Calculated properties

## tetragonal NbIr$_2$Pt [#123]
RPA@r²SCAN results
mixing enthalpy with respect to Pm$\bar{3}$m NbIr$_3$ and Pm$\bar{3}$m NbPt$_3$: 0.983 meV per atom